Computed values

r2SCAN meta-GGA predicts that RuRhSi$_{2}$ (#8) has an interband ε2 (3 eV) of 18 and an interband ε2 (5 eV) of 9.9.

r2SCAN meta-GGA predicts that Pd6PtAu5 (Immm) has an interband ε2 (0.5 eV) of 93, an interband ε2 (0.75 eV) of 53, an interband ε2 (1 eV) of 38, an interband ε2 (1.25 eV) of 30, an interband ε2 (1.5 eV) of 24 and an interband ε2 (2 eV) of 16.

r2SCAN meta-GGA gives Zr6CoCu (I4/mmm) an interband ε2 (0.5 eV) of 92, an interband ε2 (0.75 eV) of 72, an interband ε2 (1 eV) of 55, an interband ε2 (1.25 eV) of 39, an interband ε2 (1.5 eV) of 30 and an interband ε2 (2 eV) of 22.

r2SCAN meta-GGA predicts that ScMnCoP$_{2}$ (#119) has an interband ε2 (3 eV) of 14 and an interband ε2 (5 eV) of 11.

r2SCAN meta-GGA predicts that Rh3Zn2Ga (P4/mmm) has an interband ε2 (0.5 eV) of 29, an interband ε2 (0.75 eV) of 14, an interband ε2 (1 eV) of 14, an interband ε2 (1.25 eV) of 13, an interband ε2 (1.5 eV) of 12 and an interband ε2 (2 eV) of 15.

r2SCAN meta-GGA predicts that Sr$_{2}$ZnGe$_{2}$ (#12) has an interband ε2 (0.5 eV) of 12, an interband ε2 (0.75 eV) of 11, an interband ε2 (1 eV) of 9.8, an interband ε2 (1.25 eV) of 10, an interband ε2 (1.5 eV) of 15 and an interband ε2 (2 eV) of 18.

r2SCAN meta-GGA predicts that CaAu$_{3}$Sn (#129) has an interband ε2 (3 eV) of 7.1 and an interband ε2 (5 eV) of 5.4.

r²SCAN+rVV10 gives KPdSb$_{2}$ (#160) an interband ε2 (0.5 eV) of 16, an interband ε2 (0.75 eV) of 11, an interband ε2 (1 eV) of 8.8, an interband ε2 (1.25 eV) of 13, an interband ε2 (1.5 eV) of 15 and an interband ε2 (2 eV) of 15.

r2SCAN meta-GGA predicts that YMg$_{3}$Ag$_{4}$ (#123) has an interband ε2 (0.5 eV) of 93, an interband ε2 (0.75 eV) of 48, an interband ε2 (1 eV) of 24, an interband ε2 (1.25 eV) of 17, an interband ε2 (1.5 eV) of 13 and an interband ε2 (2 eV) of 14.

r2SCAN meta-GGA gives Eu$_{3}$Ga$_{8}$ (#71) an interband ε2 (0.5 eV) of 55, an interband ε2 (0.75 eV) of 41, an interband ε2 (1 eV) of 25, an interband ε2 (1.25 eV) of 20, an interband ε2 (1.5 eV) of 19 and an interband ε2 (2 eV) of 23.

r2SCAN meta-GGA predicts that SrZn$_{12}$ (#139) has an interband ε2 (3 eV) of 11 and an interband ε2 (5 eV) of 3.3.

r2SCAN meta-GGA predicts that Sc$_{5}$Co$_{4}$Rh (#123) has an interband ε2 (3 eV) of 14 and an interband ε2 (5 eV) of 12.

r²SCAN+rVV10 gives Bi$_{2}$Te (#164) an interband ε2 (3 eV) of 14 and an interband ε2 (5 eV) of 2.7.

r2SCAN meta-GGA predicts that BaPtAg (#187) has an interband ε2 (3 eV) of 11 and an interband ε2 (5 eV) of 4.1.

r2SCAN meta-GGA gives LaPdGeSi$_{2}$ (#107) an interband ε2 (0.5 eV) of 45, an interband ε2 (0.75 eV) of 38, an interband ε2 (1 eV) of 28, an interband ε2 (1.25 eV) of 27, an interband ε2 (1.5 eV) of 26 and an interband ε2 (2 eV) of 26.

r2SCAN meta-GGA predicts that Li$_{6}$HgSn (#166) has an interband ε2 (0.5 eV) of 69, an interband ε2 (0.75 eV) of 30, an interband ε2 (1 eV) of 13, an interband ε2 (1.25 eV) of 12, an interband ε2 (1.5 eV) of 14 and an interband ε2 (2 eV) of 6.5.

r²SCAN+rVV10 gives Ba2NiSbN (P4/mmm) an interband ε2 (0.5 eV) of 3.1, an interband ε2 (0.75 eV) of 2.5, an interband ε2 (1 eV) of 3.3, an interband ε2 (1.25 eV) of 3.7, an interband ε2 (1.5 eV) of 3.6 and an interband ε2 (2 eV) of 4.6.

r2SCAN meta-GGA predicts that AgTi$_{3}$S$_{6}$ (#163) has an interband ε2 (3 eV) of 4.8 and an interband ε2 (5 eV) of 8.5.

r2SCAN meta-GGA gives NdPdTl (#189) an interband ε2 (0.5 eV) of 59, an interband ε2 (0.75 eV) of 32, an interband ε2 (1 eV) of 27, an interband ε2 (1.25 eV) of 25, an interband ε2 (1.5 eV) of 23 and an interband ε2 (2 eV) of 21.

r2SCAN meta-GGA predicts that Ca2PdZn (P21/m) has an interband ε2 (0.5 eV) of 43, an interband ε2 (0.75 eV) of 40, an interband ε2 (1 eV) of 27, an interband ε2 (1.25 eV) of 16, an interband ε2 (1.5 eV) of 13 and an interband ε2 (2 eV) of 12.

r2SCAN meta-GGA gives LaTl$_{2}$Sn (#123) an interband ε2 (3 eV) of 9.8 and an interband ε2 (5 eV) of 5.9.

r2SCAN meta-GGA predicts that CaMg$_{2}$In (#59) has an interband ε2 (0.5 eV) of 33, an interband ε2 (0.75 eV) of 45, an interband ε2 (1 eV) of 43, an interband ε2 (1.25 eV) of 35, an interband ε2 (1.5 eV) of 30 and an interband ε2 (2 eV) of 24.

r2SCAN meta-GGA gives NiRhCu$_{2}$ (#12) an interband ε2 (3 eV) of 12 and an interband ε2 (5 eV) of 5.1.

r2SCAN meta-GGA gives Zr$_{2}$MoRh (#225) an interband ε2 (0.5 eV) of 53, an interband ε2 (0.75 eV) of 41, an interband ε2 (1 eV) of 36, an interband ε2 (1.25 eV) of 34, an interband ε2 (1.5 eV) of 39 and an interband ε2 (2 eV) of 23.

r2SCAN meta-GGA gives Ag$_{4}$TeSe (#15) an interband ε2 (3 eV) of 12 and an interband ε2 (5 eV) of 8.2.

r2SCAN meta-GGA gives Ca6As3O2 (I4/mmm) an interband ε2 (3 eV) of 1.7 and an interband ε2 (5 eV) of 6.1.

r2SCAN meta-GGA gives Nb3WRe (Cmcm) an interband ε2 (3 eV) of 22 and an interband ε2 (5 eV) of 22.

r²SCAN+rVV10 predicts that HgSnAs$_{2}$ (#122) has an interband ε2 (3 eV) of 12 and an interband ε2 (5 eV) of 10.

r2SCAN meta-GGA predicts that Mg$_{7}$Ag$_{5}$In (#44) has an interband ε2 (3 eV) of 4.6 and an interband ε2 (5 eV) of 2.0.

r2SCAN meta-GGA gives Zn$_{2}$Sn (#44) an interband ε2 (3 eV) of 15 and an interband ε2 (5 eV) of 2.7.

r2SCAN meta-GGA gives La5Pd (Cmmm) an interband ε2 (0.5 eV) of 108, an interband ε2 (0.75 eV) of 73, an interband ε2 (1 eV) of 50, an interband ε2 (1.25 eV) of 37, an interband ε2 (1.5 eV) of 31 and an interband ε2 (2 eV) of 20.

r2SCAN meta-GGA gives Y$_{3}$Ga$_{4}$Al$_{2}$ (#12) an interband ε2 (3 eV) of 15 and an interband ε2 (5 eV) of 8.2.